Computed values

* β-Si3N4, P–Ge complex (P_Si–Ge_Si): r²SCAN (remark: Ge_Si–P_Si(-5) has rearranged away from the named sites; some electrons of Ge_Si–P_Si(-5) may be the host's own; Ge_Si–P_Si(-5) may not be converged) metastable (4-/5-) CTL above the VBM 4.59 eV
* bixbyite Sc2O3, vacant Sc site (Vac_Sc): r²SCAN metastable (0/-) CTL above the VBM 1.21 eV, metastable (-/2-) CTL above the VBM 0.92 eV, metastable (2-/3-) CTL above the VBM 0.76 eV
* ordered Hf0.5Zr0.5O2 [Pc], Sr–Mg complex (Sr_Hf–Mg_Hf), chemically ordered alloy: HSE metastable (0/-) CTL above the VBM 1.28 eV, metastable (0/-) CTL below the CBM 4.30 eV, metastable (3-/4-) CTL above the VBM 1.76 eV, metastable (3-/4-) CTL below the CBM 3.82 eV
* hexagonal La2O3 [P-3m1], Si on La's site next to a vacancy of La: HSE (remark: the host may rearrange around Si_La–v_La(+1); the host may rearrange around Si_La–v_La(0); Si_La–v_La can rearrange into a lower defect) metastable (+/0) CTL above the VBM 1.37 eV, metastable (+/0) CTL below the CBM 3.93 eV
* GaN, Ga–P complex (Ga_i–P_N): r²SCAN metastable (3+/2+) CTL above the VBM 1.45 eV, metastable (2+/+) CTL above the VBM 1.33 eV
* α-quartz SiO2 [P3221], C on O's site next to N on O's site: r²SCAN (remark: C_O–N_O(-1) has rearranged away from the named sites; C_O–N_O(-1) may not be converged) metastable (-/2-) CTL above the VBM 5.81 eV
* HfO2 [Pca21], Mg on Hf's site next to Mg on Hf's site: r²SCAN (remark: Mg_Hf–Mg_Hf(-4) may not be converged) metastable (3-/4-) CTL above the VBM 1.09 eV
* HfSiO4 [I41/amd], F on O's site next to N on O's site: r²SCAN (remark: F_O–N_O(+5) may not be converged; the host may rearrange around F_O–N_O(+5)) metastable (5+/4+) CTL above the VBM -0.18 eV
* zinc-blende BN, O–C complex (O_N–C_B): r²SCAN (remark: C_B–O_N(-3) has rearranged away from the named sites; some electrons of C_B–O_N(-3) may be the host's own) metastable (2-/3-) CTL above the VBM 5.06 eV
* m-ZrO2, Ga–Cl complex (Ga_Zr–Cl_O): r²SCAN metastable (2+/+) CTL above the VBM -0.03 eV, metastable (+/0) CTL above the VBM 0.00 eV, metastable (0/-) CTL above the VBM 4.23 eV, metastable (-/2-) CTL above the VBM 4.18 eV
* sinoite (Si2N2O), P–P complex (P_Si–P_Si): HSE (remark: some electrons of P_Si–P_Si(-4) may be the host's own; P_Si–P_Si(-4) may not be converged) metastable (3-/4-) CTL above the VBM 5.78 eV, metastable (3-/4-) CTL below the CBM 0.83 eV
* ZnGaInO4 [P2/m], vacant O site (Vac_O), chemically ordered alloy: HSE metastable (2+/+) CTL above the VBM 2.71 eV, metastable (2+/+) CTL below the CBM 0.27 eV, metastable (+/0) CTL above the VBM 2.34 eV, metastable (+/0) CTL below the CBM 0.64 eV
* zinc-blende InP [F-43m], O on P's site next to a vacancy of In: r²SCAN (remark: O_P–v_In can rearrange into a lower defect) metastable (+/0) CTL above the VBM -0.13 eV
* 4H-SiC, F–F complex (F_i–F_i): HSE (remark: the host may rearrange around F_i–F_i(+2)) metastable (2+/+) CTL above the VBM 1.39 eV, metastable (2+/+) CTL below the CBM 1.75 eV